Calculated properties

Crystal & Space group & Functional & Net magnetic moment [μB/formula unit] \\
\hline
B$_{4}$NbV & Immm, no. 71 & r2SCAN & 0.00 \\
Co4N & Pm-3m & r²SCAN+SOC & 6.74 \\
Cd2ZnI6 & Ccce & r2SCAN & 0.00 \\
AlPSZn & R3m, no. 160 & HSE06+D3 & 0.00 \\